Calculated properties

Mn3F8 in P-1; r²SCAN+U fit to orders, Monte Carlo; Curie temperature from energy mapping 81 K
LiNiFeF6 in P42nm, transition: Curie; r²SCAN+U fit to orders, Monte Carlo; Curie temperature from energy mapping 76 K
vanadium(III) oxyfluoride (VOF) in Pmn21, transition: Curie; PBE+U fit to orders, Monte Carlo; Curie temperature from energy mapping 245 K
CrPdRbF6 in F-43m, transition: Curie; r²SCAN fit to orders, Monte Carlo; Curie temperature from energy mapping 148 K
AlFe3Co2O8 in R3m, transition: Curie; r²SCAN+U fit to orders, Monte Carlo; Curie temperature from energy mapping 254 K [experiment: CoAl0.5Fe1.5O4 (alloy, spinel, Fd-3m): Curie temperature 610 K (powder, ferrimagnetic Néel temperature, VSM magnetization)]
vanadium dioxide (VO2) in Pca21; r²SCAN+U fit to orders, Monte Carlo; Curie temperature from energy mapping 247 K
CrVO3(OH) in Pm; r²SCAN+U+rVV10 fit to orders, Monte Carlo; Curie temperature from energy mapping 155 K
MnNiTl2O6 in R3, transition: Curie; r²SCAN+U fit to orders, Monte Carlo; Curie temperature from energy mapping 145 K